r²SCAN predicts that H substituting for O in pyrite-type SnO2 [Pa-3] (1 in 16) has a calculated widest band gap in the vicinity of the Fermi level of 2.297 eV and a calculated energy gap between occupied and unoccupied states of 0.000 eV. Measurements on undoped SnO2 (tetragonal, P42/mnm) find a band gap of 3.6 eV. sX-LDA gives Al substituting for Zn (site 2 of 5) in trigonal MgZn₅Te₆ [P3m1, trigonal] (site fraction 1/15) (remark: doubtful) a calculated widest band gap in the vicinity of the Fermi level of 1.649 eV, a total spin moment ms of the cell of 0.476 μB and a highest spin moment of any atom of 0.043 μB.